## interface of Mg0.3125Zn0.6875O with ZnO, (10−10) orientation, at the in-plane lattice constant of Mg0.3125Zn0.6875O
HSE06 with spin–orbit coupling results
remark: this method failed a lab check: barrier for holes
valence band offset (first layer relative to the second layer): -0.262 eV